Simulation summary

r2SCAN run on Mg₂Ge₃O₈ in P4₃32 finished: electron mass in the lightest direction = 0.36 mₑ, electron mass in the heaviest direction = 0.36 mₑ, electrons' distance to the next band at their edge = 2.01 eV, electrons' least distance to the next band, among the states near their edge = 1.91 eV, distance from the electrons' edge to the other spin's = 0.00 eV, hole mass in the lightest direction = 22.42 mₑ